Calculated properties

TiO2(101) (P4_2/mnm) on top of SrNb2O6(101)
functional: r2SCAN+rVV10
work of interfacial separation: 1.29 J/m2
shortest interatomic distance across the interface: 1.93 angstrom
interface dipole barrier: 0.40 eV

hexagonal CaAs (P-62m)
functional: HSE06
calculated minimum direct band gap: 1.60 eV
calculated energy gap including spin-orbit interaction: 0.28 eV

cubic Mo2ZnO4 (Fd-3m)
functional: r2SCAN+U
NN Zn–O separation: 1.98 angstrom
NN Mo–O separation: 2.14 angstrom

Heusler SnPd2Sc, titanium dopant on a scandium site, on 1 of 8 sublattice sites
functional: r²SCAN
lattice constant a: 6.528 angstrom
mean distance between the dopant and its 8 nearest neighbours: 2.712 angstrom
ΔV_atom/V_atom: -0.533 %